Compound	Space group	Theory	Remark	Formation energy [eV per atom]
RbCd₄P₂As	P4/mmm	DFT (PBEsol)	-	-0.17
LaZr2Pd2	I4/mmm	r2SCAN meta-GGA	-	-0.50
LiSr4(PO4)3	I-42d	r2SCAN meta-GGA	-	-3.04
MnNi9Ge2	P4/mmm	r2SCAN meta-GGA	-	-0.22
Ag2GeS2Te	Imm2	HSE06 hybrid DFT	-	-0.25
Rh₃PtZn₄	R-3m	r2SCAN meta-GGA	-	-0.51
FeIrSi8	Cmmm	SevenNet-0 (machine-learned potential)	-	-0.28
Ca₄SnSb₃	P3m1	r2SCAN meta-GGA	-	-0.96
SbNO2F6	Cmmm	r2SCAN meta-GGA	doubtful: it includes the strain energy of another functional's geometry	-1.76
Sr₂PdPtAl₄	Amm2	r2SCAN meta-GGA	-	-0.77
MgHg₃O₄	R-3m	r2SCAN+rVV10	-	-0.93
Tl₃PuF₇	Cm	r2SCAN meta-GGA	-	-2.83